Simulation summary

Compound & Symmetry & Method & Result \\
\hline
AgTl4AlSe8 & P-42m & SevenNet-l3i5 (machine-learned potential) & second-order elastic constant C44 9.52 GPa; ν (Hill average) 0.336; isotropic aggregate V_P 2.208 km/s; transverse elastic wave velocity in the polycrystal 1.097 km/s; Debye temperature Θ_D from the average sound velocity 116.4 K \\
In4Al2As3Sb3 & P3m1 & MACE-MPA-0 (machine-learned potential) & second-order elastic constant C44 17.44 GPa; ν (Hill average) 0.313; empirically estimated Vickers hardness 3.075 GPa; isotropic aggregate V_P 3.885 km/s; transverse elastic wave velocity in the polycrystal 2.027 km/s; Debye temperature Θ_D from the average sound velocity 215.4 K \\
CaZn2O3 & I-4m2 & MACE-MPA-0 (machine-learned potential) & second-order elastic constant C44 32.86 GPa; ν (Hill average) 0.377; isotropic aggregate V_P 5.508 km/s; transverse elastic wave velocity in the polycrystal 2.450 km/s; Debye temperature Θ_D from the average sound velocity 341.0 K \\
chalcopyrite magnesium germanium phosphide & - & GGA-PBEsol & second-order elastic constant C44 44.75 GPa; ν (Hill average) 0.308; isotropic aggregate V_P 6.024 km/s; transverse elastic wave velocity in the polycrystal 3.174 km/s; Debye temperature Θ_D from the average sound velocity 377.6 K \\
PtRuCu2Al6 & P3m1 & MACE-MPA-0 (machine-learned potential) & second-order elastic constant C44 64.38 GPa; ν (Hill average) 0.277; isotropic aggregate V_P 5.936 km/s; transverse elastic wave velocity in the polycrystal 3.297 km/s; Debye temperature Θ_D from the average sound velocity 438.9 K \\
FePd₂Au & R-3m & PET-OMat-S (machine-learned potential) & second-order elastic constant C44 41.29 GPa; ν (Hill average) 0.365; isotropic aggregate V_P 4.066 km/s; transverse elastic wave velocity in the polycrystal 1.876 km/s; Debye temperature Θ_D from the average sound velocity 253.3 K \\
Pb₃SnSeTe₃ & P4/mmm & LDA & second-order elastic constant C44 15.95 GPa; ν (Hill average) 0.253; isotropic aggregate V_P 3.372 km/s; transverse elastic wave velocity in the polycrystal 1.938 km/s; Debye temperature Θ_D from the average sound velocity 204.1 K \\
Fe₂Ru₉Zn & P4/mmm & PET-OMat-S (machine-learned potential) & second-order elastic constant C44 137.9 GPa; ν (Hill average) 0.284; isotropic aggregate V_P 5.861 km/s; transverse elastic wave velocity in the polycrystal 3.221 km/s; Debye temperature Θ_D from the average sound velocity 450.3 K \\
HgZn₆S₇ & R3m & PET-MAD-S 1.6 (machine-learned potential) & second-order elastic constant C44 25.32 GPa; ν (Hill average) 0.320; isotropic aggregate V_P 4.822 km/s; transverse elastic wave velocity in the polycrystal 2.482 km/s; Debye temperature Θ_D from the average sound velocity 302.8 K \\
MgCd₃ZnTe₅ & R3m & PET-OMat-S (machine-learned potential) & second-order elastic constant C44 11.59 GPa; ν (Hill average) 0.331; isotropic aggregate V_P 3.222 km/s; transverse elastic wave velocity in the polycrystal 1.618 km/s; Debye temperature Θ_D from the average sound velocity 165.8 K \\
La₂CuIrAs₂O₂ & P-4m2 & MACE-MPA-0 (machine-learned potential) & second-order elastic constant C44 31.67 GPa; ν (Hill average) 0.338; isotropic aggregate V_P 4.019 km/s; transverse elastic wave velocity in the polycrystal 1.987 km/s; Debye temperature Θ_D from the average sound velocity 253.2 K \\
TiAu2 & P4/nmm & PET-MAD-S 1.6 (machine-learned potential) & second-order elastic constant C44 62.78 GPa; ν (Hill average) 0.362 \\
In₆As₅Sb & P-4m2 & GGA-PBEsol & second-order elastic constant C44 32.81 GPa; ν (Hill average) 0.298; empirically estimated Vickers hardness 3.741 GPa; isotropic aggregate V_P 3.918 km/s; transverse elastic wave velocity in the polycrystal 2.101 km/s; Debye temperature Θ_D from the average sound velocity 226.8 K \\
LuGa₄N₅ & I4/m & PET-OMAD-S+D3(BJ) (machine-learned potential) & second-order elastic constant C44 153.6 GPa; ν (Hill average) 0.248; isotropic aggregate V_P 6.802 km/s; transverse elastic wave velocity in the polycrystal 3.939 km/s; Debye temperature Θ_D from the average sound velocity 604.5 K \\
TaSi₃Ge₄ & R3m & PET-OMAD-S (machine-learned potential) & second-order elastic constant C44 22.09 GPa; ν (Hill average) 0.339; isotropic aggregate V_P 4.708 km/s; transverse elastic wave velocity in the polycrystal 2.325 km/s; Debye temperature Θ_D from the average sound velocity 278.4 K \\
copper(I) tetraiodomercurate(II) (Cu₂HgI₄) & P-42m & PET-OMAD-S (machine-learned potential) & second-order elastic constant C44 12.00 GPa; ν (Hill average) 0.314; isotropic aggregate V_P 2.350 km/s; transverse elastic wave velocity in the polycrystal 1.223 km/s; Debye temperature Θ_D from the average sound velocity 128.0 K \\
Hf₄SiP & I422 & SevenNet-0 (machine-learned potential) & second-order elastic constant C44 77.08 GPa; ν (Hill average) 0.321; isotropic aggregate V_P 4.692 km/s; transverse elastic wave velocity in the polycrystal 2.408 km/s; Debye temperature Θ_D from the average sound velocity 304.9 K \\
Ti₄RhCu & P4/mmm & PET-OMat-S (machine-learned potential) & second-order elastic constant C44 87.24 GPa; ν (Hill average) 0.306; isotropic aggregate V_P 5.818 km/s; transverse elastic wave velocity in the polycrystal 3.073 km/s; Debye temperature Θ_D from the average sound velocity 410.3 K \\
CoNiCu₂ & P-6m2 & MACE-MPA-0 (machine-learned potential) & second-order elastic constant C44 46.96 GPa; ν (Hill average) 0.323; isotropic aggregate V_P 5.186 km/s; transverse elastic wave velocity in the polycrystal 2.652 km/s; Debye temperature Θ_D from the average sound velocity 393.2 K \\